Calculations on tetragonal BCo2SiZr (I4mm, no. 107) with r2SCAN yield a quadrupole coupling size (Co) of 8.55 MHz, a highest NQR line (Co) of 1.67 MHz, a field gradient Vzz (Si) of 0.93 ×10²¹ V/m², a field gradient's asymmetry (Si) of 0.00, a field gradient Vzz (B) of 0.43 ×10²¹ V/m² and a field gradient's asymmetry (B) of 0.00.
Calculations on tetragonal lanthanum iridium zinc antimonide (La2Ir3ZnSb4) (P-4m2, no. 115) with r2SCAN yield a quadrupole coupling size (Zn) of 10.3 MHz and a highest NQR line (Zn) of 3.09 MHz.
Calculations on hexagonal GeO9Rb2Si3 (P63/m, no. 176) with r2SCAN yield a quadrupole coupling size (Ge) of 7.02 MHz, a highest NQR line (Ge) of 1.17 MHz, a field gradient Vzz (Si) of 3.55 ×10²¹ V/m² and a field gradient's asymmetry (Si) of 0.75.
With r2SCAN, we obtain for triclinic AlBaN7O2Si5 (P1, no. 1) a quadrupole coupling size (Al) of 2.01 MHz and a highest NQR line (Al) of 0.544 MHz.
With r2SCAN, we obtain for Ni14GeSb (P4/mmm) a quadrupole coupling size (Sb) of 52.4 MHz and a highest NQR line (Sb) of 15.7 MHz.
With r2SCAN+rVV10, we obtain for rhombohedral cesium rubidium potassium chloride (Cs4RbK3Cl8) (R-3m, no. 166) a quadrupole coupling size (K) of 0.920 MHz and a highest NQR line (K) of 0.471 MHz.
With r2SCAN, we obtain for Hf2ZrFe4Si4 (Immm) a quadrupole coupling size (Zr) of 15.7 MHz, a highest NQR line (Zr) of 4.67 MHz, a field gradient Vzz (Fe) of -4.18 ×10²¹ V/m² and a field gradient's asymmetry (Fe) of 0.22.
With r2SCAN, we obtain for tetragonal manganese titanium nitride (MnTiN2) (I41/amd, no. 141) a quadrupole coupling size (Ti) of 8.68 MHz, a highest NQR line (Ti) of 1.86 MHz, a field gradient Vzz (N) of 2.36 ×10²¹ V/m², a field gradient's asymmetry (N) of 0.88, a quadrupole coupling size (N) of 1.16 MHz and a highest NQR line (N) of 1.13 MHz.
With r2SCAN, we obtain for tetragonal intermetallic LaScAg2 (P4/mmm, no. 123) a quadrupole coupling size (Sc) of 9.50 MHz, a highest NQR line (Sc) of 2.04 MHz, a field gradient Vzz (Ag) of -4.86 ×10²¹ V/m² and a field gradient's asymmetry (Ag) of 0.00.
Calculations on orthorhombic intermetallic Zr2TiAg2 (Cmmm, no. 65) with r2SCAN yield a quadrupole coupling size (Ti) of 2.24 MHz, a highest NQR line (Ti) of 0.461 MHz, a field gradient Vzz (Ag) of 1.35 ×10²¹ V/m² and a field gradient's asymmetry (Ag) of 0.35.
Calculations on tetragonal lanthanum platinum copper germanide (LaPtCuGe2) (I-4m2, no. 119) with r2SCAN yield a quadrupole coupling size (Cu) of 1.21 MHz, a highest NQR line (Cu) of 0.606 MHz, a field gradient Vzz (Ge) of 6.82 ×10²¹ V/m², a quadrupole coupling size (Ge) of 32.3 MHz and a highest NQR line (Ge) of 5.38 MHz.
Calculations on rhombohedral molybdenum manganese silicide (Mo2Mn3Si) (R-3m, no. 166) with r2SCAN yield a quadrupole coupling size (Mn) of 20.8 MHz, a highest NQR line (Mn) of 5.71 MHz, a field gradient Vzz (Si) of -3.23 ×10²¹ V/m² and a field gradient's asymmetry (Si) of 0.01.
Calculations on monoclinic intermetallic Mg3ZnBi (P21/m, no. 11) with r2SCAN yield a quadrupole coupling size (Bi) of 274 MHz and a highest NQR line (Bi) of 44.1 MHz.
Calculations on tetragonal intermetallic ScPd4CuGa2 (P4/mmm, no. 123) with r2SCAN yield a quadrupole coupling size (Pd) of 84.6 MHz, a highest NQR line (Pd) of 22.9 MHz, a field gradient Vzz (Cu) of 0.61 ×10²¹ V/m², a field gradient's asymmetry (Cu) of 0.00, a quadrupole coupling size (Cu) of 3.27 MHz and a highest NQR line (Cu) of 1.63 MHz.
Calculations on triclinic C5H12Cl2N4OZn (P-1, no. 2) with r2SCAN+rVV10 yield a quadrupole coupling size (O) of 12.3 MHz and a highest NQR line (O) of 3.39 MHz.
With r2SCAN+U, we obtain for rhombohedral yttrium nickel cobalt oxide (Y2NiCoO6) (R-3, no. 148) a quadrupole coupling size (O) of 5.65 MHz and a highest NQR line (O) of 1.67 MHz.
Calculations on monoclinic calcium manganese tantalum oxide (Ca2MnTaO6) (P21/c, no. 14) with r2SCAN+U yield a quadrupole coupling size (Mn) of 49.6 MHz, a highest NQR line (Mn) of 14.9 MHz, a field gradient Vzz (Ta) of 14.8 ×10²¹ V/m², a field gradient's asymmetry (Ta) of 0.29, a quadrupole coupling size (Ta) of 1137 MHz and a highest NQR line (Ta) of 241 MHz.
Calculations on trigonal potassium sodium thorium chloride (KNaThCl6) (P-31c, no. 163) with r2SCAN+rVV10 yield a quadrupole coupling size (Na) of 0.153 MHz, a highest NQR line (Na) of 0.076 MHz, a field gradient Vzz (Th) of 4.13 ×10²¹ V/m², a field gradient's asymmetry (Th) of 0.00, a quadrupole coupling size (Th) of 310 MHz and a highest NQR line (Th) of 93.1 MHz.
Calculations on Ba2Mg6In (C2/m) with r2SCAN yield a quadrupole coupling size (In) of 161 MHz and a highest NQR line (In) of 26.2 MHz.
Calculations on Pd6Sb2As (P-62m) with r2SCAN yield a quadrupole coupling size (As) of 28.3 MHz and a highest NQR line (As) of 14.1 MHz.
With r2SCAN, we obtain for V2W5Cr (Pbam) a quadrupole coupling size (Cr) of 4.37 MHz and a highest NQR line (Cr) of 2.29 MHz.
With r2SCAN, we obtain for BaMgO2 (P3121) a quadrupole coupling size (Mg) of 9.13 MHz, a highest NQR line (Mg) of 2.74 MHz, a field gradient Vzz (O) of 1.71 ×10²¹ V/m², a field gradient's asymmetry (O) of 0.49, a quadrupole coupling size (O) of 1.06 MHz and a highest NQR line (O) of 0.304 MHz.
Calculations on orthorhombic strontium gallium aluminum sulfide (Sr2GaAlS5) (Cmc21, no. 36) with r2SCAN yield a quadrupole coupling size (Al) of 3.00 MHz and a highest NQR line (Al) of 0.863 MHz.
With r2SCAN+U, we obtain for Cs2NpI5Br (I4mm) a quadrupole coupling size (Br) of 56.8 MHz and a highest NQR line (Br) of 28.4 MHz.
Calculations on SrIn2GeSi (P3m1) with r2SCAN yield a quadrupole coupling size (Ge) of 2.50 MHz, a highest NQR line (Ge) of 0.416 MHz, a field gradient Vzz (Si) of -0.93 ×10²¹ V/m² and a field gradient's asymmetry (Si) of 0.00.
Calculations on Sr2Sc2Bi2S (I4/mmm) with r2SCAN+rVV10 yield a quadrupole coupling size (Sc) of 32.3 MHz, a highest NQR line (Sc) of 6.80 MHz, a field gradient Vzz (Bi) of -2.56 ×10²¹ V/m², a field gradient's asymmetry (Bi) of 0.00, a quadrupole coupling size (Bi) of 26.1 MHz and a highest NQR line (Bi) of 4.35 MHz.
With r2SCAN, we obtain for tetragonal lanthanum manganese cobalt phosphide (LaMnCoP2) (I-4m2, no. 119) a quadrupole coupling size (Mn) of 7.30 MHz, a highest NQR line (Mn) of 2.15 MHz, a field gradient Vzz (Co) of 2.66 ×10²¹ V/m², a field gradient's asymmetry (Co) of 0.03, a quadrupole coupling size (Co) of 27.0 MHz and a highest NQR line (Co) of 5.79 MHz.
Calculations on Sr2CoPdO6 (P-1) with r2SCAN+U yield a quadrupole coupling size (Co) of 143 MHz and a highest NQR line (Co) of 30.7 MHz.
Calculations on monoclinic sodium lithium tin selenide (NaLiSnSe2) (C2/m, no. 12) with r2SCAN+rVV10 yield a quadrupole coupling size (Li) of 0.039 MHz, a highest NQR line (Li) of 0.020 MHz, a field gradient Vzz (Sn) of -14.7 ×10²¹ V/m² and a field gradient's asymmetry (Sn) of 0.16.
Calculations on monoclinic intermetallic SrCuIn (C2/m, no. 12) with r2SCAN yield a quadrupole coupling size (Cu) of 17.1 MHz, a highest NQR line (Cu) of 9.83 MHz, a field gradient Vzz (In) of 8.23 ×10²¹ V/m², a field gradient's asymmetry (In) of 0.90, a quadrupole coupling size (In) of 154 MHz and a highest NQR line (In) of 23.8 MHz.